Simulation summary

r2SCAN predicts that Cu27Se16 (copper selenide) in P2, no. 3 has a unit-cell volume of 728.0 Å³ and a number of atoms in the cell of 43.

r2SCAN gives sodium hexafluoroniobate (NaNbF6) in R-3, no. 148 a unit cell volume (hexagonal axes) of 405.1 Å³, a number of formula units Z of 3 and a volume per atom of 16.88 Å³.

r2SCAN gives CsTlTiO3 in Cmcm a unit cell volume of 485.8 Å³ and a number of atoms in the cell of 24.

HSE06 predicts that ordered Cd0.8Zn0.2S0.6Se0.4 in Cm, no. 8 has a volume of the unit cell of 511.3 Å³ and a number of atoms in the cell of 20.

r2SCAN gives Zr2Si3 (zirconium silicide) in Pmma, no. 51 a cell volume (20 atoms) of 342.2 Å³ and a volume per atom of 17.11 Å³.

SevenNet-0 (machine-learned potential) gives intermetallic NiPt3Al8 in Pm-3m, no. 221 a unit cell volume of 204.2 Å³, a number of formula units Z of 1 and a volume per atom of 17.02 Å³.

PBEsol gives MoPd3Si5 (molybdenum palladium silicide) in P3m1, no. 156 a cell volume of 143.5 Å³ and a number of atoms in the cell of 9.

r2SCAN gives Co2Zr2TaN5 (cobalt zirconium tantalum nitride) in P-3m1, no. 164 a conventional cell volume of 115.9 Å³ and a number of formula units Z of 1.